First-principles data

C14H12ClNO3S (P-1, No. 2) / HSE06 / theoretical least direct gap 4.51 eV / theoretical band gap with spin-orbit coupling 4.51 eV
MgSc3S4 (I4/mmm, No. 139) / r2SCAN / elastic constant (C11) 225 GPa / elastic constant (C12) 40.4 GPa / elastic constant (C13) 32.2 GPa / elastic constant (C33) 233 GPa / elastic constant (C44) 44.4 GPa / elastic constant (C66) 44.3 GPa